Computed values

Sc₂ZnGa (space group Fm-3m); HSE06; volume of the conventional unit cell (16 atoms): 298.8 Å³
KNiSbBr₂Cl₄ (space group C2); r²SCAN; volume of the conventional unit cell: 543.0 Å³; number of atoms in the cell: 18
ScTaO4 (space group P21/c); r2SCAN+D3(BJ); conventional cell volume (12 atoms): 141.5 Å³; volume per atom: 11.79 Å³
AuAsP₂Se₇ (space group C2); PBE+D3(BJ); unit cell volume: 578.6 Å³; number of atoms in the cell: 22; volume per atom: 26.30 Å³
double perovskite Ba₂MnWO₆ (space group Fm-3m); r²SCAN (remark: not the ground state); volume of the unit cell (40 atoms): 554.2 Å³; volume per atom: 13.85 Å³
Hf₂GeSiO₈ (space group I-4); PBEsol; conventional cell volume: 237.7 Å³; number of formula units Z: 2
WSbI (space group P-6m2); rev-vdW-DF2; unit-cell volume (Z = 2): 145.1 Å³
Si₄BC₄S (space group P3m1); r2SCAN+rVV10; unit cell volume: 220.6 Å³; number of atoms in the cell: 20
Ca₃VO₄ (space group Pm-3m); r2SCAN+U; unit-cell volume (Z = 1): 102.7 Å³
C40 CrSi₂; r²SCAN; cell volume: 104.3 Å³; number of atoms in the cell: 9; volume per atom: 11.59 Å³
Li₂IrSi₃ (space group P6₃/mmc); r²SCAN; unit cell volume (12 atoms): 169.2 Å³
Zn₉In₁₄Te₆Se₂₄ (space group C2); r2SCAN+rVV10; volume of the conventional unit cell (106 atoms): 3010 Å³